crystal & space group & case & method & median free path of the heat carriers [nm] & median velocity of the phonons responsible for heat conduction [km s⁻¹] & median relaxation time τ of the heat carriers [ps] \\
\hline
CaMg2CrN4 & Pmn21 & at 300 K & r²SCAN & 88 & 4.0 & 15 \\
KNd(SO4)2 & P-1 & at a temperature of 300 K & r²SCAN & 5.8 & 2.3 & 2.2 \\
Mn2Ge3O8 & C2/m & at a temperature of 300 K & r²SCAN+U & 50 & 4.1 & 12 \\
ZnBeSe2 & Cm & at 300 K & r²SCAN & 150 & 2.5 & 51 \\
La2O2(SO4) & C2/c & at a temperature of 300 K & r²SCAN & 14 & 2.5 & 5.9 \\
KHSeO3 & P-1 & at a temperature of 300 K & r²SCAN & 6.1 & 2.0 & 2.9 \\
AuGeP & C2 & at a temperature of 600 K & r²SCAN & 87 & 2.1 & 34 \\
CuZnSnO4 & Imma & at 300 K & r²SCAN & 130 & 3.0 & 34 \\